[Boltzmann equation in the hybrid HSE06] Ge1 O6 Pt2 (No. 58), temperature: 300: HSE06 lattice thermal conductivity κ_lat at 300 K, averaged over x, y and z = 35.5 W m-1 K-1, HSE06 Boltzmann-transport lattice thermal conductivity κl along the poorest-conducting direction at 300 K = 29.82 W m-1 K-1, κL anisotropy (max/min) at 300 K from the HSE06 phonon BTE = 1.57, average fractional linewidth Γ/ω at T = 300 K from the HSE06 phonon BTE = 0.59 %, HSE06 BTE fraction of phonon thermal conductivity arising from intermode tunneling at 300 K = 1.07 %
[Boltzmann equation in the hybrid HSE06] Nd4Ti3O12 (R-3), temperature: 300: HSE06 lattice thermal conductivity κ_lat at 300 K, averaged over x, y and z = 1.95 W m-1 K-1, HSE06 Boltzmann-transport lattice thermal conductivity κl along the poorest-conducting direction at 300 K = 1.79 W m-1 K-1, κL anisotropy (max/min) at 300 K from the HSE06 phonon BTE = 1.13, mode-averaged phonon linewidth normalized by frequency at 300 K with the HSE06 hybrid functional = 4.7 %, HSE06 BTE fraction of phonon thermal conductivity arising from intermode tunneling at 300 K = 37.73 %